We ran r2SCAN meta-GGA on Nb12WAl3 (#47) and found that its interband ε_2 at 0.5 eV is 134, its interband ε_2 at 0.75 eV is 78, its interband ε_2 at 1 eV is 60, its interband ε_2 at 1.25 eV is 48, its interband ε_2 at 1.5 eV is 38 and its interband ε_2 at 2 eV is 28. We ran r2SCAN+rVV10 shifted to the HSE06 gap on La2NIBr2 (#12) and found that its 589 nm refractive index along an indicatrix axis inclined at 12° to a is 2.23, its refractive index along the b axis at 589 nm is 2.27 and its principal refractive index at 589 nm (axis inclined 40° to c) is 2.30. When BaIrIn4 (#51) is calculated with r2SCAN meta-GGA, the elastic tensor component C11 is 97.1 GPa, the elastic tensor component C12 is 49.3 GPa, the elastic tensor component C13 is 27.5 GPa, the elastic tensor component C22 is 101 GPa, the elastic tensor component C23 is 40.3 GPa and the elastic tensor component C33 is 75.3 GPa. We ran r2SCAN with HSE06 band edges on P on O's site in cubic Sc2O3 (Ia-3) (remark: further charges may be stable) and found that its ZPL position for hole capture by a center of charge -1 is 3.32 eV, its relaxation energy for hole capture in charge state -1 is 0.94 eV, its ⟨ħω⟩ (h⁺ capture, initial q = -1) is 65 meV, its lower-bound Huang-Rhys factor for capture of a hole by the defect with charge -1 is 14.5, its ΔE_b (classical, nonradiative hole capture, q = -1) is 1.51 eV and its emission maximum assuming radiative hole capture by a center of charge -1 is 2.38 eV. When Mg4NiPtS8 (#12) (+1.6% [100] uniaxial strain, lateral dimensions fixed) is calculated with r2SCAN meta-GGA, the calculated electronic band gap is 0.00 eV. We ran r2SCAN meta-GGA on HfCuGaGe (#129) and found that its plasma frequency is 5.52 eV, its root-mean-square Fermi velocity is 6.66 ×10⁵ m/s, its ρ·λ is 11.2 ×10⁻¹⁶ Ω m², its ω_p,min is 5.14 eV, its highest plasma frequency ω_p in any direction is 5.70 eV and its electrical resistivity times electron mean free path (ρ·λ) for transport along the best axis is 10.6 ×10⁻¹⁶ Ω m². When K3Ge3N5 (#2) is calculated with HSE06 hybrid DFT, the calculated electronic band gap is 2.39 eV. When a neutral Ru vacancy defect in Sc3RuAg2 (#123) (24-atom simulation cell) is calculated with HISS, the density of electronic states g(E) within roughly 0.4 eV on either side of the Fermi level is 0.507 states/eV per atom. When NdIrSi3 (I4mm) is calculated with r2SCAN meta-GGA, the 5d-projected local density of states at the Fermi level per eV per neodymium atom is 0.25, the 5d-projected local density of states at the Fermi level per eV per iridium atom is 0.26 and the 3p-projected local density of states at the Fermi level per eV per silicon atom is 0.20. When Ge2TeS2 (Cc) is calculated with r2SCAN and r2SCAN+rVV10 (remark: signs depend on the cell's orientation), the r62 is 15.8 pm/V, the r21 is 14.9 pm/V, the r11 is 8.78 pm/V, the r53 is -3.03 pm/V, the r31 is -2.77 pm/V and the r13 is -2.62 pm/V. When Th4SiPTe2 (#10) is calculated with r2SCAN+rVV10, the optical reflectivity R at 450 nm is 30 %, the optical reflectivity R at 550 nm is 28 %, the optical reflectivity R at 633 nm is 28 % and the optical reflectivity R at 650 nm is 30 %. When Ta4V2C3As3 (#15) is calculated with r2SCAN meta-GGA (remark: metallic, and in good metals electrons carry most of the heat), the Pugh ratio (K/G) is 1.66, the longitudinal elastic wave velocity (v_l) is 5.84 km s⁻¹, the transverse acoustic velocity is 3.38 km s⁻¹, the Debye sound velocity v_D is 3.75 km s⁻¹, the characteristic Debye temperature Θ is 469 K and the minimum lattice thermal conductivity κ_min is 1.2 W m-1 K-1.